rock-salt CaS in Fm-3m, -2% uniaxial strain along [001]; GW (G0W0@PBE); calculated smallest direct gap 4.914 eV [observed: unstrained CaS (NaCl type, Fm-3m): smallest direct gap = 5.34 eV (single crystal, 2 K, direct gap at X point)]
NaAlS2 in I4/mcm, no. 140; HSEsol; magnetic moment 0.0 μB/atom
BaLuF5 in P4/nbm, no. 125, gap: HSE06, wavelength: 589, thickness: 500; DFT-r2SCAN; calculated Kane energy of the transition across the least direct gap 0.00 eV
BaAg2As2 in I4/mmm, no. 139; DFT-PBE; density of states within about 0.2 eV of the Fermi level 0.387 states/eV per atom
BaIBr in P-62m; r2SCAN+rVV10; volume 37 Å³/atom
cubic perovskite CsSrBr3; r2SCAN+rVV10; density 3.70 g/cm³; energy above competing phases 44 meV/atom; cohesive energy 3.69 eV/atom
Ba2InGaO5 in Imma; DFT-r2SCAN; calculated least direct gap 2.11 eV
BaGe2Cl6 in P-3; r2SCAN+rVV10; formation energy -1.6 eV/atom
Cd2HgSeTe2 in I-4m2, no. 119; B3LYP; calculated smallest direct gap 1.040 eV
HfMnSb2 in P-3m1, no. 164; DFT-r2SCAN; volume 23 Å³/atom
RbB2F7 in Cm, no. 8; r2SCAN+rVV10; volume 15 Å³/atom
Sn4S5Te3 in Cm, no. 8; PBE+D3(BJ); density of states within about 0.4 eV of the Fermi level 0.200 states/eV per atom
Mg2Si in Fm-3m, no. 225, +1% biaxial strain in the (110) plane, other dimensions held; DFT-r2SCAN; mean distance to the nearest neighbour 2.750 Å; shortest distance from Mg to its first shell of neighbours 2.750 Å; longest distance from Mg to its first shell of neighbours 2.766 Å
marcasite-type RuP2 in Pnnm, no. 58; PET-OMAD; rise of pressure for each kelvin at fixed volume and 300 K by a learned potential 2.73 MPa/K
LuIrBC in P4/nmm, no. 129; a learned potential, quasi-harmonic to first order, on a structure that the potential relaxed and DFT didn't; mean linear thermal expansion at 300 K by a learned potential 6.5 10⁻⁶/K; mean linear thermal expansion from 300 to 1000 K by a learned potential 7.4 10⁻⁶/K; mean Grüneisen parameter at 300 K by a learned potential 1.54; thermal pressure coefficient at 300 K by a learned potential 3.96 MPa/K; thermal expansion along a at 300 K by a learned potential 7.7 10⁻⁶/K; thermal expansion along b at 300 K by a learned potential 7.7 10⁻⁶/K
Al5As4Sb in R3m, no. 160; DFT-PBEsol (remark: without LO-TO splitting); highest zone-center phonon 379 cm-1